DFT results

Within DFT-PBEsol, orthorhombic ordered Ta₀.₅Nb₀.₅Mo (space group Cmm2) is found to have an electron-phonon resistivity at 300 K of 6.7 uOhm cm.